Computed values

Crystal	Symmetry	Case	Theory	Remark	Result
rubidium dibromoiodate	R-3m	-	PBEsol	-	lowest zone-center optical phonon frequency (negative if imaginary) 45.16 cm⁻¹; average high-frequency dielectric constant 2.840; static refractive index n(0) averaged over directions 1.685; birefringence n<sub>∥</sub> − n<sub>⊥</sub> relative to the optic axis 0.595
Li<sub>3</sub>AsO<sub>4</sub>·8H<sub>2</sub>O	P1	-	HSE06	-	theoretical E<sub>g</sub> 6.47 eV
TbCr<sub>4</sub>Al<sub>8</sub>	I4/mmm	(110) facet, terminated by 2 Cr, with 2 Al beneath	r2SCAN	-	work function 4.09 eV
InGe<sub>2</sub>As	Pmm2	-	r²SCAN+rVV10	-	total magnetic moment per atom 0.00 μB/atom
Pd (001)/calcite-structured MgCO<sub>3</sub> (10−14)	-	-	r²SCAN+rVV10	-	interface distance d<sub>int</sub> 2.17 Å
Cu<sub>2</sub>ZnGeSe<sub>2</sub>S<sub>2</sub>	Pmn2<sub>1</sub>	F-for-Se substitution (F<sub>Se</sub>), in the growth that favours it most	r²SCAN with HSE06 band edges	-	formation energy (charge +1, Fermi level at VBM) 0.76 eV; formation energy (charge 0, Fermi level at VBM) 1.79 eV; formation energy (charge -1, Fermi level at VBM) 2.36 eV
AgZnF<sub>6</sub>	R-3	-	r2SCAN	-	√⟨u_c²⟩ of Ag at 298 K 0.082 Å; rms displacement of Ag perpendicular to c at 298 K 0.090 Å; √⟨u_c²⟩ of Zn at 298 K 0.091 Å; rms displacement of Zn perpendicular to c at 298 K 0.101 Å; √⟨u_c²⟩ of F at 298 K 0.128 Å; rms displacement of F perpendicular to c at 298 K 0.125 Å
magnesium tetrahydridoborate	F222	-	r2SCAN	-	electron mass parallel to the c-axis 0.78 mₑ; electron effective mass along b 0.78 mₑ; m<sub>e</sub>*[100] 0.83 mₑ
AgZn<sub>2</sub>GaTe<sub>4</sub>	I-42m	-	MACE-MPA-0 (machine-learned potential)	-	V/N 30.8 Å3/atom
La<sub>2</sub>Pt<sub>3</sub>	Immm	-	r2SCAN	-	electron occupation of the 5d subshell per lanthanum atom 2.1; occupied La 5d band center relative to the Fermi level -3.01 eV; electron occupation of the 4f subshell per lanthanum atom 0.2; occupied La 4f band center relative to the Fermi level -2.54 eV; electron occupation of the 5d subshell per platinum atom 9.0; occupied Pt 5d band center relative to the Fermi level -3.13 eV
β-MgMoO4	C2/m	electrons	r²SCAN + SOC	-	Seebeck coefficient α for a doping density of 1e+18/cm³ at 600 K -766 μV K⁻¹; Seebeck coefficient α for a doping density of 1e+19/cm³ at 600 K -567 μV K⁻¹; Seebeck coefficient α for a doping density of 1e+20/cm³ at 600 K -370 μV K⁻¹; Seebeck coefficient α for a doping density of 1e+21/cm³ at 600 K -180 μV K⁻¹
Al<sub>7</sub>P<sub>5</sub>As<sub>2</sub>	R3m	-	PBEsol	-	v<sub>t</sub> (polycrystal) 3.977 km s⁻¹; Debye temperature derived from elastic moduli 477.0 K
TiVN	P4/nmm	-	PET-OMat-S (machine-learned potential)	-	elastic stiffness constant C<sub>44</sub> 111.7 GPa; Poisson's ratio (Hill) 0.274; polycrystalline P-wave velocity 8.045 km s⁻¹; v<sub>t</sub> (polycrystal) 4.486 km s⁻¹; Debye temperature derived from elastic moduli 665.3 K
B2 PdAl	-	-	optB88-vdW	-	DOS near E<sub>F</sub> (about ±0.2 eV) 0.321 states/eV per atom; average Fermi velocity 9.934 10⁵ m/s
Ba2Al3InO8	P3	on the lattice of Ba2Al3GaO8	revTPSS	-	theoretical smallest valence-to-conduction band gap at the same k-point 3.337 eV
BaSr4Te5	I4/mmm	-	r²SCAN+rVV10	-	density-of-states mass of conduction electrons 0.62 mₑ; CB effective density of states at 300 K 1.2e+19 cm^-3; energy separation to the next conduction band 0.23 eV; hole mass 0.67 mₑ; hole DOS effective mass 1.3 mₑ; effective DOS N<sub>v</sub> (T = 300 K) 3.8e+19 cm^-3
BaSrSn	Pnma	-	r²SCAN + SOC	The undoped crystal's own electrons and holes change the coefficient by 10 μV/K or more up to 10¹⁹ per cm³ at 600 K and up to 10²⁰ at 900 K, and the second set's often at heavier doping and lower temperature too. Those values, of which some even have their sign reversed, hang on the gap, and on giving electrons and holes the same relaxation time. r2SCAN usually makes a gap too narrow. HSE06 gives these bands a gap of 0.33 eV	intrinsic a-axis conductivity per unit relaxation time (σ<sub>a</sub>/τ) at T = 300 K 0.0074 ×10¹⁸ per Ω m s; intrinsic a-axis conductivity per unit relaxation time (σ<sub>a</sub>/τ) at T = 600 K 0.39 ×10¹⁸ per Ω m s; intrinsic a-axis conductivity per unit relaxation time (σ<sub>a</sub>/τ) at T = 900 K 1.8 ×10¹⁸ per Ω m s; conductivity-to-relaxation-time ratio (undoped, b direction, 300 K) 0.0034 ×10¹⁸ per Ω m s; conductivity-to-relaxation-time ratio (undoped, b direction, 600 K) 0.19 ×10¹⁸ per Ω m s; conductivity-to-relaxation-time ratio (undoped, b direction, 900 K) 0.89 ×10¹⁸ per Ω m s
Ca2OsN4	P21	-	HSE06	-	theoretical direct band gap 2.68 eV; bandgap calculated with spin–orbit coupling (SOC) 2.59 eV; theoretical min. direct gap (incl. SOC) 2.68 eV
Ca2Ta2O7	Cmcm	-	r2SCAN	-	bulk modulus B<sub>0</sub> 150 GPa
Fe5Zn4Si	P4/mmm	-	PBEsol	-	lowest zone-center optical phonon frequency (negative if imaginary) 72.33 cm⁻¹
Be4P2S	P42/nmc	-	r²SCAN+rVV10	-	enthalpy of formation -0.58 eV/atom
BaSn<sub>2</sub>F<sub>6</sub>	C2/c	-	r2SCAN	-	band gap pressure coefficient -64.9 meV/GPa; theoretical volumetric deformation potential of the energy gap 1.54 eV; theoretical dE_g^dir/d ln V 0.26 eV; bulk modulus of elasticity 23.8 GPa
tungsten dioxydifluoride	Cmcm	-	rev-vdW-DF2	-	V/N 13.0 Å3/atom
Ba<sub>2</sub>S<sub>3</sub>	I4<sub>1</sub>md	-	r²SCAN+rVV10 and r²SCAN	-	wavenumber of the most intense infrared band 134 cm⁻¹; integrated IR intensity (strongest peak) 306 km/mol; total infrared intensity 1271 km/mol; highest longitudinal-optic (LO) polar mode frequency 478 cm⁻¹
Cd<sub>8</sub>S<sub>6</sub>TeSe	Pm	-	TASK	-	onset energy of strong light absorption (abs. coeff. 10/μm) 3.841 eV; power reflection coefficient at 589 nm 15.41 %; optical constant n at 589 nm 2.293; imaginary part of the refractive index at 589 nm 0.000; optical constant n at 193 nm 2.207; imaginary part of the refractive index at 193 nm 1.168
La2Pt3AlSn4	P-4m2	-	r2SCAN	-	unscreened Drude plasma energy 4.26 eV; smallest principal Drude plasma energy ħω_p 2.90 eV; lowest plasmon energy 13.26 eV; solar-weighted absorptance of an optically thick sample 46 %; VLT (10 nm film) 25 %; energy width ΔE of the hyperbolic window 0.00 eV
Hf2Pd2Ag2InAl	P-4m2	-	r2SCAN	-	elastic constant C<sub>11</sub> 217 GPa; elastic constant C<sub>12</sub> 79.4 GPa; elastic constant C<sub>13</sub> 138 GPa; elastic constant C<sub>33</sub> 155 GPa; elastic constant C<sub>44</sub> 71.0 GPa; elastic constant C<sub>66</sub> 11.9 GPa
SrPaMoO<sub>6</sub>	P-31c	-	HSE06	-	theoretical E<sub>g</sub> 1.53 eV
LiCuC<sub>2</sub>	P4/mmm	-	PBEsol	-	enthalpy of formation 0.40 eV/atom
LiCu<sub>4</sub>B<sub>10</sub>C<sub>10</sub>N<sub>10</sub>I<sub>5</sub>	P1	gap: HSE06, wavelength: 589, thickness: 500	an independent-particle absorption spectrum with spin-orbit coupling (r²SCAN, with HSE06's shift)	-	theoretical optical absorption edge minus bandgap (with SOC) 0.00 eV; refractive index at 589 nm including spin-orbit coupling 2.01; SOC-included refractive-index anisotropy Δn at 589 nm 0.048
BiMnRhO<sub>6</sub>	P4<sub>2</sub>nm	-	r²SCAN+U	-	Mn-projected spin moment magnitude from a calculation with spin-orbit coupling 3.00 Bohr magnetons; Rh-projected spin moment magnitude from a calculation with spin-orbit coupling 0.19 Bohr magnetons; spin contribution to the total magnetic moment with SOC 3.00 μB per formula unit
vanadium(IV) telluride	P-6m2	+1% biaxial strain in the (0001) plane	SOGGA	-	total magnetic moment per atom 0.31 μB/atom